DFT results

monoclinic Mo3GeSi5 in Cm, #8
functional: DFT-PBEsol
cell volume: 244.1 Å³
number of formula units Z: 2

SrLa2ThN4 in Fmm2
functional: DFT (r2SCAN)
cell volume V (32 atoms): 592.0 Å³

Al2Si2SO5 in Cm
functional: BEEF-vdW
unit-cell volume: 241.3 Å³
number of formula units Z: 2
volume per atom: 12.06 Å³

Rb2ZrWCl6 in P-3m1
functional: MACE-MPA-0 (machine-learned potential)
remark: doubtful: it relaxed to a cell whose proportions differ from the given one's by over 8%
volume of the unit cell (10 atoms): 263.0 Å³

antifluorite Mg2Ge in Fm-3m
functional: DFT (r2SCAN)
unit cell volume (12 atoms): 257.8 Å³
volume per atom: 21.48 Å³

In6GaAlN8 in Pm
functional: SevenNet-l3i5+D3(BJ) (machine-learned potential)
volume of the conventional unit cell: 232.7 Å³
number of formula units Z: 1

orthorhombic Al2Ga2PAs3 in Pmm2, #25
functional: DFT (LDA)
cell volume: 174.1 Å³
number of atoms in the cell: 8

tetragonal Co2Pt3Cu in P4/mmm, #123
functional: EAM (force field)
volume of the conventional unit cell: 77.17 Å³
number of formula units Z: 1
volume per atom: 12.86 Å³